Computed values

crystal	space group	functional	result
La₃Sb₂S	Fddd	r2SCAN+rVV10	volume of the unit cell 3026 Å³; number of atoms in the cell 96; volume per atom 31.52 Å³
BaPtO₃ (barium platinum oxide)	Cmcm	GGA-PBEsol	volume of the unit cell 268.8 Å³; number of formula units Z 4
NaNbO₃ (sodium niobium oxide)	Pnma	PET-MAD-S 1.6 (machine-learned potential)	volume of the unit cell 234.1 Å³; number of atoms in the cell 20; volume per atom 11.70 Å³
Na₂PbS₂ (sodium lead sulfide)	P3̄m1	r2SCAN+rVV10	volume of the unit cell 120.3 Å³; number of atoms in the cell 5
Sn₃CaNaGeAs₄	R3m	r2SCAN+rVV10	volume of the unit cell (hexagonal axes, 30 atoms) 740.7 Å³
NaAlSe₂ (sodium aluminum selenide)	I4̄2d	GGA-PBEsol	volume of the unit cell 413.5 Å³; number of formula units Z 4
Pt-Al-Sn compound Pt₄Al₃Sn₅	P4̄3m	GGA-PBEsol	volume of the unit cell (Z = 1) 242.0 Å³
cassiterite (SnO₂)	-	DFT-LDA	volume of the unit cell (6 atoms) 70.46 Å³; volume per atom 11.74 Å³